Q: What does r²SCAN give for Pd<sub>2</sub>In<sub>2</sub>Sn (Pmmn)?
A: The volume of the conventional unit cell (Z = 2) is 203.5 Å³.

Q: What does rev-vdW-DF2 give for Hf<sub>2</sub>Zr<sub>3</sub>Se<sub>4</sub>Te<sub>6</sub> (Cm)?
A: The unit cell volume is 845.7 Å³ and the number of formula units Z is 2.

Q: What does rev-vdW-DF2 give for Ge<sub>2</sub>ScGaS<sub>5</sub> (P3m1)?
A: The unit cell volume (9 atoms) is 179.2 Å³.

Task: estimate the r²SCAN+D3(BJ) result for InSnS3 (C2/m).
Answer: cell volume (20 atoms) 492.6 Å³